Calculated properties

crystal; space group; system; theory; result
Au₂SrF₈; No. 97; electron carriers; HSE06+SOC; "maximum PF/τ at 300 K 13 ×10¹⁰ W/(m K² s); maximum PF/τ at 600 K 16 ×10¹⁰ W/(m K² s); maximum PF/τ at 900 K 15 ×10¹⁰ W/(m K² s)"
Ga₂Ir₇Y₃; No. 166; -; r²SCAN; Fermi-level density of states g(E_F) in the presence of SOC 0.61 per eV per atom
CuLaAsP; No. 44; -; r²SCAN; "ħω_p 2.74 eV; rms Fermi velocity ⟨v_F²⟩^(1/2) 5.41 ×10⁵ m/s; ρλ 36.4 ×10⁻¹⁶ Ω m²; lowest plasma frequency ω_p 2.44 eV; largest principal plasma frequency 2.91 eV; resistivity scaling figure of merit ρλ for the best axis 33.7 ×10⁻¹⁶ Ω m²"
C₁₈H₁₇ClN₂O₂; No. 2; -; r²SCAN+rVV10 shifted to the HSE06 gap; "index of refraction at 25° to the a-axis for a wavelength of 589 nm 1.58; n at 589 nm along the indicatrix axis 18° from the crystallographic c axis 1.91; n (λ = 589 nm, E at 37° to b) 2.82"